When Y3CrAl3Sn2 in P-62m is calculated with r2SCAN meta-GGA, the mean Bader basin volume (Y) is 16.9 Å³, the mean Bader basin volume (Cr) is 21.0 Å³, the mean Bader basin volume (Al) is 19.0 Å³ and the mean Bader basin volume (Sn) is 35.8 Å³.

When In₃S₁₂Sc₇ in P2₁/m is calculated with r2SCAN+rVV10, the shear modulus is 27 GPa and the Young's modulus is 64 GPa.